DFT results

With r2SCAN+U, we obtain for Ca2CrO7V [Cm, #8] an elastic constant (C11) of 146 GPa, an elastic constant (C12) of 55.0 GPa, an elastic constant (C13) of 68.2 GPa, an elastic constant (C22) of 98.8 GPa, an elastic constant (C23) of 67.0 GPa and an elastic constant (C33) of 114 GPa.

Calculations on AsB2Sb [R3m, #160] with GGA-PBEsol yield a calculated smallest direct gap of 1.426 eV.

With HSE06, we obtain for nickel substituting for silicon in non-crystalline Si2N2O (remark: this method missed its lab check in oxides; a learned potential made the glass) a standard deviation over sites of the vertical level above valence band (charge 0 to -1) of 0.95 eV, a standard deviation over sites of the vertical level above valence band (charge -1 to -2) of 0.76 eV and a standard deviation over sites of the vertical level above valence band (charge -2 to -1) of 0.63 eV.

With r2SCAN+rVV10, we obtain for Fm-3m LiCl(100) on I-42d CuGaSe2(103) a work of separation of 0.196 J/m², a shortest distance across of 2.34 Å and an interface dipole of -1.02 eV.

Calculations on Cr2MnO8 [P-3, #147] (300 K) with r2SCAN+U+rVV10 yield a lattice thermal conductivity of 5.5 W/(m K), an isotopically pure lattice thermal conductivity of 5.5 W/(m K), a lattice thermal conductivity in 100 nm grains of 3.8 W/(m K), a lattice thermal diffusivity of 2.4 mm²/s, an isochoric heat capacity of 2.25 MJ/(m³ K) and a heat capacity weighted anharmonic linewidth percent of frequency of 2.0.

With HSE06, we obtain for MnS5Ta2 [Cmcm, #63] a calculated band gap of 0.0 eV.

With r²SCAN, we obtain for LiO3PbRb [P2_1/m, #11] an energy above hull of 0.0 meV/atom, a cohesive energy of 3.75 eV/atom, a density of 6.04 g/cm³ and a formation energy with spin-orbit coupling of -1.433 eV/atom.

With r2SCAN with spin–orbit coupling, we obtain for hole carriers in BaGe2Rh2 [I4/mmm, #139] (remark: The undoped crystal's own electrons and holes change the coefficient by 10 μV/K or more up to 10²¹ per cm³ at 300 K, up to 10²¹ at 600 K and up to 10²¹ at 900 K, and the second set's often at heavier doping and lower temperature too. Those values, of which some even have their sign reversed, hang on the overlap, and on giving electrons and holes the same relaxation time. HSE06 gives these bands no gap) a Seebeck coefficient at 600 K (doping 1e+18 per cm³) of -3 μV/K, a Seebeck coefficient at 600 K (doping 1e+19 per cm³) of -3 μV/K, a Seebeck coefficient at 600 K (doping 1e+20 per cm³) of -2 μV/K and a Seebeck coefficient at 600 K (doping 1e+21 per cm³) of 2 μV/K.